Computed values

formula, symmetry, method, "electrons per atom (filled shells, Cr 3d)", "band centre from the Fermi level (filled shells, Cr 3d) [eV]", "electrons per atom (filled shells, Pd 4d)", "band centre from the Fermi level (filled shells, Pd 4d) [eV]", "electrons per atom (filled shells, Au 5d)", "band centre from the Fermi level (filled shells, Au 5d) [eV]"
CrPdAu6, P4/mmm, r2SCAN meta-GGA, 4.9, -1.57, 9.5, -2.07, 9.7, -4.35